Simulation summary

formula	symmetry	theory	result
Mg-Hf-Pt compound Mg$_{2}$HfPt$_{3}$	P4/mmm, no. 123	r2SCAN+SOC	cell volume V (6 atoms) 99.39 Å³
CaNi3(P2O7)2	P21/c	r2SCAN+U	cell volume V (Z = 2) 483.6 Å³
manganese osmium silicide MnOsSi$_{2}$	P2$_{1}$, no. 4	PBEsol	unit cell volume (8 atoms) 97.79 Å³
B2 HfRu	Pm$\bar{3}$m, no. 221	r2SCAN	unit cell volume (2 atoms) 33.58 Å³
CuPN2	I-42d	r2SCAN	unit cell volume 152.6 Å³; number of formula units Z 4
Re-Pd compound RePd$_{2}$	Cmcm, no. 63	CHGNet 0.3.0 (machine-learned potential)	unit cell volume (Z = 4) 181.1 Å³
hafnium titanium zirconium oxide HfTiZr$_{2}$O$_{2}$	P1, no. 1	r2SCAN	cell volume 179.1 Å³; number of atoms in the cell 12
V$_{2}$AlBO$_{8}$	C2, no. 5	r2SCAN	conventional cell volume (24 atoms) 374.2 Å³; volume per atom 15.59 Å³
lithium calcium germanide Li$_{2}$CaGe	Fm$\bar{3}$m, no. 225	r2SCAN	unit-cell volume 286.2 Å³; number of atoms in the cell 16
Si$_{2}$CGe	C2/m, no. 12	MACE-MPA-0 (machine-learned potential)	cell volume V (16 atoms) 256.6 Å³
Mg2SSe	R-3m	mBEEF	cell volume (hexagonal axes, 12 atoms) 225.6 Å³
cadmium hafnium fluoride CdHfF$_{6}$	P4/mmm, no. 123	LDA	cell volume V (Z = 1) 148.5 Å³